Calculated properties

Within r2SCAN+U, NpIn₂CsCl₆ [No. 146] is found to have an energy above the convex hull of 63 meV atom⁻¹ and a mass density of 3.66 g/cm^3.
Within DFT (r2SCAN), Y2PtS [R-3m] is found to have an energy above the convex hull of 83 meV atom⁻¹, a cohesive energy of 5.94 eV per atom, a mass density of 7.30 g/cm^3 and a formation enthalpy with spin-orbit coupling of -1.713 eV per atom.
TlBa2MnCl8 [P-1] was studied in r2SCAN+U+rVV10, where its energy above the convex hull equals 84 meV atom⁻¹, its mass density equals 4.07 g/cm^3 and its formation enthalpy with spin-orbit coupling equals -2.033 eV per atom.
Ca₂SrBr₆ [No. 12] was studied in r2SCAN+rVV10, where its energy above the convex hull equals 25 meV atom⁻¹, its cohesive energy equals 4.01 eV per atom and its mass density equals 3.55 g/cm^3.
When MnMgSi2O6 (kanoite, P21/c) is measured, the density is 3.6 g/cm³ (calculated from X-ray cell, natural Mn1.02Mg0.88Fe0.10). Within r2SCAN+U, MnMgSi₂O₆ [No. 61] is found to have an energy above the convex hull of 0.0 meV atom⁻¹ and a mass density of 3.56 g/cm^3.
Within r2SCAN+rVV10, LaTlI [No. 164] is found to have an energy above the convex hull of 0.0 meV atom⁻¹, a cohesive energy of 3.80 eV per atom, a mass density of 7.06 g/cm^3 and a formation enthalpy with spin-orbit coupling of -1.147 eV per atom.
Within r2SCAN+rVV10, C₁₁H₆ClMnO₄S [No. 2] is found to have an energy above the convex hull of 314 meV atom⁻¹, a cohesive energy of 5.26 eV per atom and a mass density of 1.82 g/cm^3.
Ba4Sm2Cu2O9 [P-4n2] was studied in r2SCAN+U (remark: 4f levels left out), where its energy above the convex hull equals 0.0 meV atom⁻¹, its mass density equals 6.81 g/cm^3 and its non-4f contribution to the total magnetic moment equals 0.00 μB per formula unit.
Sr3AsN [C2/m] was studied in r2SCAN+rVV10, where its energy above the convex hull equals 55 meV atom⁻¹, its cohesive energy equals 3.82 eV per atom and its mass density equals 4.47 g/cm^3.
FeCs₃Br₅ [No. 140] was studied in r2SCAN+U+rVV10, where its energy above the convex hull equals 10 meV atom⁻¹ and its mass density equals 4.14 g/cm^3.
Within DFT (r2SCAN), Al₂EuSi₂O₈ [No. 165] is found to have an energy above the convex hull of 0.0 meV atom⁻¹, a cohesive energy of 6.42 eV per atom and a mass density of 3.64 g/cm^3.
SnAlAsO₆ [No. 163] was studied in DFT (r2SCAN), where its energy above the convex hull equals 11 meV atom⁻¹, its cohesive energy equals 5.04 eV per atom, its mass density equals 5.94 g/cm^3 and its formation enthalpy with spin-orbit coupling equals -2.059 eV per atom.